[DFT-r2SCAN] BaPdO2 (P4/mmm): unit cell volume = 63.61 Å³, number of atoms in the cell = 4
[r2SCAN+rVV10] Be3AlPON4 (P21): unit cell volume = 161.4 Å³, number of formula units Z = 2
[r2SCAN+rVV10] HfGe2N4 (P-3m1): unit cell volume = 83.09 Å³, number of formula units Z = 1
[DFT-HSE06] Rb2HfF4Cl2 (C2/m): unit cell volume (18 atoms) = 426.0 Å³
[DFT-r2SCAN] germanium carbide (GeC) (P-6m2): unit cell volume = 22.20 Å³, number of atoms in the cell = 2
[DFT-r2SCAN] La5LuIn2 (Pmmm): unit cell volume = 252.6 Å³, number of formula units Z = 1
[DFT-PBEsol] HfZr2TiSe8 (P-42m): unit cell volume (12 atoms) = 271.3 Å³, volume per atom = 22.61 Å³
[DFT-PBEsol] InAlPAs (Pmm2): unit cell volume = 288.7 Å³, number of atoms in the cell = 12